Simulation summary

At the r2SCAN meta-GGA level, La2WO6 (P212121) shows a largest shear thickness coupling k2 of 1.3 %, a largest clamped film e31f of 0.66 C/m² and a largest harvesting figure of 2.2 GPa.